a film of Pt (100) on CaSc2O4 (100) was studied in r2SCAN+rVV10 with HSE06 band edges (remark: this method failed a lab check: a barrier's change between two metals on one substrate), where its n-SBH equals 2.93 eV and its p-SBH equals 2.26 eV.
Within r2SCAN with HSE06 band edges, Si on Al's site in luzonite Ga3AlAs4 (P-43m) (in the growth that favours it most) is found to have a midgap formation energy of 0.33 eV.
filled skutterudite YFe4P12 was studied in r2SCAN, where its NN Fe–P separation equals 2.23 Å and its NN Y–P separation equals 2.97 Å.
Within r2SCAN, Mg2Cd2STe3 (Cm) is found to have a formation energy of -0.9 eV atom⁻¹.
Within r2SCAN, CaSc2 (No. 129) is found to have a formation energy of 0.1 eV atom⁻¹.
LaFe2Si2 (No. 139) was studied in r2SCAN, where its mean La Bader volume equals 20.5 Å^3, its mean Fe Bader volume equals 13.9 Å^3 and its mean Si Bader volume equals 18.7 Å^3.
Within r2SCAN, SrCa2Pd9 (R-3m) is found to have a N(EF) of 0.75 per eV per atom.
C8H16Cl2CuHg2N8 (No. 2) was studied in r2SCAN+rVV10, where its stiffness coefficient c11 equals 31.2 GPa, its stiffness coefficient c12 equals 9.0 GPa, its stiffness coefficient c13 equals 11.3 GPa, its stiffness coefficient c22 equals 14.2 GPa, its stiffness coefficient c23 equals 15.5 GPa and its stiffness coefficient c33 equals 32.2 GPa.
Within r2SCAN, WRu6Ti5 (No. 65) (cell parameters taken from WRu6Al5) is found to have a Debye temperature from elastic wave velocities of 510.9 K.
Within r2SCAN, GdGaGe (No. 109) is found to have a cell volume per atom of 21 Å^3/atom.
Rb3LaPu2O9 (P3m1) was studied in r2SCAN, where its magnetic moment per atom equals 0.1 Bohr magnetons per atom.
K3Na3VBr8 (No. 166) was studied in r2SCAN+U+rVV10, where its electron mass m* in the basal (ab) plane equals 1.7 m_e and its c-axis electron effective mass equals 1.9 m_e.
chromium(II) bromide (CrBr2) (No. 36) was studied in LDA (remark: not the ground state), where its cell volume per atom equals 24 Å^3/atom.
AcRhAsN (No. 129) was studied in r2SCAN, where its local magnetic moment on Rh equals 0.20 Bohr magnetons.
Na2LiNp3Se6 (No. 12) was studied in r2SCAN+rVV10, where its cohesive energy Ec equals 4.62 eV atom⁻¹, its mass density equals 6.62 g/cc and its formation energy E_f calculated with spin–orbit coupling (SOC) equals -1.669 eV atom⁻¹.
Within DD-r2SCANH, Rb2NaAgTiS4 (No. 21) is found to have a calculated Eg^dir of 3.867 eV.